First-principles data

1. InBiTe₃ (space group R3m): r2SCAN+rVV10 unit-cell volume (hexagonal axes) 497.6 Å³, number of atoms in the cell 15
2. AlGa₂P₃ (space group P6₃mc): MACE-MPA-0 (machine-learned potential) unit-cell volume (Z = 2) 251.5 Å³
3. Be₁₁Zn₂S₁₂ (space group C2): r²SCAN unit-cell volume (100 atoms) 1519 Å³, volume per atom 15.19 Å³
4. HgCd₂SnS₄ (space group I4̄2m): r²SCAN unit-cell volume 441.1 Å³, number of atoms in the cell 16
5. Ni₃Na₂ (space group C2/m): HISS (remark: doubtful) unit-cell volume (Z = 2) 199.5 Å³
6. SrCsCO₃F (space group P6̄m2): vdW-DF2 unit-cell volume (7 atoms) 130.4 Å³, volume per atom 18.62 Å³
7. Al₂La₅CsN₂ (space group P4/mmm): r²SCAN unit-cell volume (Z = 1) 281.0 Å³
8. SbSBr (space group Pnma): r2SCAN+D4 unit-cell volume 326.3 Å³, number of formula units Z 4